DFT results

| compound | symmetry | functional | remark | result |
|---|---|---|---|---|
| LiCuHfS3 | Cmc2_1 | DFT (r2SCAN) | - | unit-cell volume (24 atoms) 446.9 Å³; volume per atom 18.62 Å³ |
| BaCu2P2 | I4/mmm | rev-vdW-DF2 | - | volume of the unit cell 179.3 Å³; number of formula units Z 2 |
| SrScS2 | R-3m | DFT (r2SCAN) | - | unit-cell volume (hexagonal axes, Z = 3) 261.4 Å³ |
| LuY3O6 | R-3 | hybrid DFT (HSE06) | - | cell volume V (hexagonal axes, Z = 6) 880.8 Å³ |
| BaLaNi2P2 | P-3m1 | SevenNet-l3i5 (machine-learned potential) | - | unit cell volume (6 atoms) 124.8 Å³ |
| Au4Al2Sn3BiSb2 | I-42m | MACE-MPA-0 (machine-learned potential) | - | volume of the unit cell (24 atoms) 597.5 Å³; volume per atom 24.90 Å³ |
| Ba2SrMoO6 | Fm-3m | DFT (r2SCAN) | - | cell volume V 637.7 Å³; number of atoms in the cell 40 |
| CuHg2GaSe4 | C2 | DFT (r2SCAN) | - | cell volume V (16 atoms) 407.2 Å³ |
| NF3 | P-3 | r²SCAN+rVV10 | - | unit cell volume 107.2 Å³; number of formula units Z 2; volume per atom 13.40 Å³ |
| NaNbO2 | P-6m2 | DFT (r2SCAN) | - | unit cell volume (4 atoms) 43.80 Å³ |
| YGaN2 | P-4m2 | DFT (r2SCAN) | - | unit cell volume (4 atoms) 58.60 Å³ |
| L12 FePt3 | - | EAM (force field) | not the ground state | cell volume (Z = 1) 55.68 Å³; volume per atom 13.92 Å³ |
| InAlAsSb | R3m | revPBE+D3(BJ) | - | unit cell volume (hexagonal axes) 268.5 Å³; number of atoms in the cell 12 |
| CaAl9Bi2Sb7Te | R3m | DFT (r2SCAN) | - | cell volume (hexagonal axes) 1822 Å³; number of atoms in the cell 60 |
| HfPdCuGe2 | I-4m2 | r²SCAN+SOC | - | unit-cell volume (10 atoms) 159.2 Å³ |
| Mg2LuAs2 | P-3m1 | DFT (r2SCAN) | - | cell volume V 107.4 Å³; number of formula units Z 1 |
| Sc3W8N16 | R-3m | DFT (r2SCAN) | - | cell volume V (hexagonal axes) 823.8 Å³; number of atoms in the cell 81 |
| SnO | Cmce | r²SCAN+D3(BJ) | - | volume of the unit cell (Z = 8) 283.4 Å³; volume per atom 17.71 Å³ |
| MnAsO4·H2O | C2/c | DFT-PBEsol | - | cell volume V 380.5 Å³; number of formula units Z 4 |
| TiNbGeC | P-3m1 | DFT-PBEsol | - | conventional cell volume 108.5 Å³; number of formula units Z 2 |
| SnPtS4 | C2/m | PBE+D3(BJ) | - | unit cell volume 481.8 Å³; number of formula units Z 4 |
| Mn3Co2RuAs3 | Amm2 | DFT (r2SCAN) | - | conventional cell volume (18 atoms) 247.1 Å³; volume per atom 13.73 Å³ |
| Ba3SiO5 | I4/mcm | DFT-PBEsol | - | volume of the conventional unit cell (Z = 4) 584.8 Å³; volume per atom 16.24 Å³ |
| ZrSnS3Se | Pm | r²SCAN+rVV10 | - | cell volume (Z = 1) 143.4 Å³; volume per atom 23.90 Å³ |
| CsYMgSe3 | Cmcm | vdW-DF3-opt2 | - | conventional cell volume 736.9 Å³; number of formula units Z 4 |
| Hf2Pb2C | R-3m | rMS-RPBEl | - | conventional cell volume (hexagonal axes) 315.9 Å³; number of atoms in the cell 15 |
| Zr5Rh | P4/mmm | DFT (r2SCAN) | - | unit-cell volume 127.9 Å³; number of formula units Z 1; volume per atom 21.32 Å³ |
| LuSiS | P4/nmm | DFT (r2SCAN) | - | unit-cell volume 113.4 Å³; number of atoms in the cell 6 |
| LiInHfCl6 | P-31c | r²SCAN+rVV10 | - | unit-cell volume (Z = 2) 493.9 Å³ |
| RhNiAl2 | P4/mmm | MACE-MPA-0 (machine-learned potential) | - | unit cell volume (4 atoms) 51.21 Å³ |
| Fr2MnCl6 | Fm-3m | HISS | - | unit cell volume 1162 Å³; number of atoms in the cell 36; volume per atom 32.28 Å³ |
| Mg2SiO4 | P-3m1 | r²SCAN+D3(BJ) | - | volume of the unit cell 144.0 Å³; number of atoms in the cell 14 |